orthorhombic Cd2GeP4 (Pnma), Se incorporated on the P sublattice, site 4c at 0.1 0.25 0.96 by r2SCAN with HSE06 band edges → transition level above valence band (+1/0) 1.24 eV, transition level below conduction band (+1/0) 0.02 eV